BaZnOS (Cmcm, no. 63) / vdW-DF3-opt2 / unit cell volume 307.5 Å³ / number of formula units Z 4
MgTi2O4 (Fd-3m) / GFN1-xTB (tight binding) / unit cell volume (56 atoms) 516.8 Å³
Ta3NbC2Se4 (Cm, no. 8) / rVV10 / unit cell volume (20 atoms) 358.6 Å³
W12TaMo (P-1, no. 2) / GGA-PBEsol / unit cell volume (Z = 1) 220.8 Å³ / volume per atom 15.77 Å³
ScV2O6 (P21/m, no. 11) / r²SCAN+U / unit cell volume (18 atoms) 224.6 Å³
In2Ga3AlN6 (Pm, no. 6) / GGA-PBE / unit cell volume (12 atoms) 155.6 Å³
ZrC (P6/mmm, no. 191) / DFT-LDA / unit cell volume (Z = 3) 78.39 Å³ / volume per atom 13.06 Å³
Rh2SnBi (P-6m2) / r²SCAN / unit cell volume (4 atoms) 80.04 Å³
MgF2 (I4/m) / HSE / unit cell volume (24 atoms) 325.9 Å³ / volume per atom 13.58 Å³
SnMo3Se2Te6 (P3m1, no. 156) / DFT-LDA / unit cell volume 289.6 Å³ / number of formula units Z 1
LiHg2BSe4 (I-4) / r²SCAN / unit cell volume (16 atoms) 369.3 Å³ / volume per atom 23.08 Å³
Ca3UO6 (P21/c, no. 14) / r²SCAN / unit cell volume (Z = 2) 282.4 Å³ / volume per atom 14.12 Å³
Ni6AgSb (P-6m2) / r²SCAN / unit cell volume (8 atoms) 99.10 Å³
PdAg3 (P63/mmc, no. 194) / GGA-PBEsol / unit cell volume (Z = 2) 128.5 Å³
RuSn (Pm-3m, no. 221) / TM / unit cell volume 32.79 Å³ / number of atoms in the cell 2
YbHBr (P4/nmm, no. 129) / r²SCAN / unit cell volume 118.3 Å³ / number of formula units Z 2
MgRu2Sn (Fm-3m, no. 225) / r²SCAN / unit cell volume (16 atoms) 248.8 Å³
Ti6N2O (P-31m, no. 162) / DFT-LDA / unit cell volume (Z = 1) 105.5 Å³ / volume per atom 11.72 Å³
Sn5GePb4 (Cm, no. 8) / GGA-PBEsol / unit cell volume 721.5 Å³ / number of formula units Z 2
DyCuGe (P63mc, no. 186) / vdW-DF2 / unit cell volume (6 atoms) 123.7 Å³
WAlCu (I4mm, no. 107) / GGA-PBEsol / unit cell volume (Z = 2) 83.18 Å³
Ge5SSe3Te (R3m, no. 160) / HSEsol+SOC / unit cell volume (hexagonal axes, 30 atoms) 674.3 Å³
BaS2 (C2/c) / r²SCAN / unit cell volume (Z = 4) 357.6 Å³
SnB2TiSe6 (R-3) / WC / unit cell volume (hexagonal axes, Z = 3) 679.9 Å³
PtS2 (Pnnm, no. 58) / revPBE / unit cell volume (6 atoms) 112.1 Å³ / volume per atom 18.69 Å³
Hg5Se4Te (P3m1, no. 156) / GGA-PBEsol / unit cell volume 602.6 Å³ / number of formula units Z 2
AuAg (Fd-3m) / GGA-PBE / unit cell volume (32 atoms) 570.8 Å³
SnIr2Te6 (C2/m, no. 12) / r²SCAN+rVV10 / unit cell volume (Z = 2) 490.7 Å³ / volume per atom 27.26 Å³
Rb3KAg2H6 (P-3m1) / r²SCAN / unit cell volume 276.6 Å³ / number of formula units Z 1 / volume per atom 23.05 Å³
tetragonal KN3 / MACE-MPA-0 (machine-learned potential) / unit cell volume 284.6 Å³ / number of formula units Z 4 / volume per atom 17.79 Å³
HfGeTi2O8 (P2, no. 3) / GGA-PBE / unit cell volume 145.8 Å³ / number of atoms in the cell 12 / volume per atom 12.15 Å³
V12CrSi3 (Pmmm, no. 47) / r²SCAN / unit cell volume 205.0 Å³ / number of formula units Z 1